Compound & Symmetry & Method & Result \\
\hline
Au₃CuSr₄ & No. 25 & DFT-r2SCAN & mean atoms-in-molecules (AIM) charge on Sr 1.32 e; mean atoms-in-molecules (AIM) charge on Cu -0.97 e; mean atoms-in-molecules (AIM) charge on Au -1.44 e \\
BiKTe₂O₈ & No. 15 & DFT-r2SCAN & mean atoms-in-molecules (AIM) charge on K 0.88 e; mean atoms-in-molecules (AIM) charge on Bi 2.12 e; mean atoms-in-molecules (AIM) charge on Te 3.42 e; mean atoms-in-molecules (AIM) charge on O -1.23 e \\